NaTlRuF₆ in #149 by r2SCAN meta-GGA → effective mass of holes in the a–b plane 15 m0, effective hole mass along the crystallographic c axis 10 m0
MgZn₃S₄ in #121, magnesium antisite on the zinc site, site 4d at 0 0.5 0.25, in the growth that favours it most by r²SCAN with HSE06 band edges → defect formation energy with EF halfway between the VBM and CBM 0.07 eV
CaSnSe3 in R-3 by r²SCAN+rVV10 → phonon cutoff frequency 246 cm-1, frequency of the uppermost LO branch as q → 0 246 cm-1, average phonon frequency 139 cm-1, equivalent Debye temperature for the first phonon frequency moment 266 K, width of the widest forbidden frequency range between phonon bands 0 cm-1, ZPVE 25.8 meV atom⁻¹
LaLu₂Y₃Bi₆ in #12 by HSE06 hybrid DFT → density of states within about 0.4 eV of the Fermi energy 0.105 states/eV per atom, energy of mixing ΔE_mix (reference states: LaYBi₂ and LuYBi₂, both in space group R3̄m) 9.476 meV atom⁻¹
ZrNb₂Cd in #131 by HISS → density of states within about 0.4 eV of the Fermi energy 0.843 states/eV per atom
SrMgGa₃ in #63 by r2SCAN meta-GGA → plasma energy ħω_p 4.13 eV, vF,rms 6.76 ×10⁵ m/s, λ × ρ0 20.3 ×10⁻¹⁶ Ω m², lowest Drude plasma frequency 2.97 eV, plasma frequency along the direction where it is highest 5.01 eV, figure of merit ρλ along the optimal transport axis 13.8 ×10⁻¹⁶ Ω m²
BaMn₂Bi₂ in #139 by r²SCAN+rVV10 → shear modulus 19.3 GPa, Young modulus 49.9 GPa, Poisson's ratio 0.29, D_calc 7.54 g/cc, bulk modulus 39.6 GPa, Ranganathan–Ostoja-Starzewski anisotropy index 0.32
As₂Se₅ (diarsenic pentaselenide) in #43 by r²SCAN and r²SCAN+rVV10 (remark: signs depend on the cell's orientation) → electro-optic coefficient r51 5.14 pm/V, electro-optic coefficient r42 -3.71 pm/V, electro-optic coefficient r23 -3.23 pm/V, electro-optic coefficient r13 2.14 pm/V, electro-optic coefficient r33 1.50 pm/V
Y₂NiSb₂ in #194 by r2SCAN meta-GGA → plasma energy ħω_p 1.73 eV, vF,rms 3.81 ×10⁵ m/s, λ × ρ0 68.4 ×10⁻¹⁶ Ω m², lowest Drude plasma frequency 1.37 eV, plasma frequency along the direction where it is highest 1.88 eV, figure of merit ρλ along the optimal transport axis 61.4 ×10⁻¹⁶ Ω m²
Ba2PtZn3Ge4 in P-4m2 by r2SCAN meta-GGA → average atomic basin volume of barium from Bader analysis 25.1 Å3, average atomic basin volume of platinum from Bader analysis 24.6 Å3, average atomic basin volume of zinc from Bader analysis 16.8 Å3, average atomic basin volume of germanium from Bader analysis 22.4 Å3
La2Rh4Ge3Si in P-4m2, neutral Ge-on-Rh antisite (site 1 of 3), 40-atom cell, from the pure elements by DFT (PBEsol) → defect formation enthalpy ΔHf 1.33 eV
SrCu₃Au₂ in #191 by r2SCAN meta-GGA → interband ε2 at 0.5 eV 76, interband ε2 at 0.75 eV 31, interband ε2 at 1 eV 17, interband ε2 at 1.25 eV 17, interband ε2 at 1.5 eV 14, interband ε2 at 2 eV 9.1